Calculated properties

Cl2 K5 P1 S4 in Amm2; PET-MAD-S 1.6 (machine-learned potential); unit-cell volume (Z = 2): 732.2 Å³